{"compound": "Au4PbSnP4", "space_group": "Amm2, orthorhombic", "method": "PET-MAD-S 1.6 (machine-learned potential)", "conventional cell volume [Å³]": 417.6, "number of formula units Z": 2}
{"compound": "CsBe4P3", "space_group": "P4/mmm, tetragonal", "method": "PET-OMat-S (machine-learned potential)", "conventional cell volume [Å³]": 137.6, "number of atoms in the cell": 8}
{"compound": "Cd4S3Se", "space_group": "Cm, monoclinic", "method": "HSE06", "cell volume V [Å³]": 421.2, "number of atoms in the cell": 16, "volume per atom [Å³]": 26.32}
{"compound": "Cs4RbCuO2Se", "space_group": "P4/mmm", "method": "HSE06", "cell volume V (9 atoms) [Å³]": 321.2, "volume per atom [Å³]": 35.68}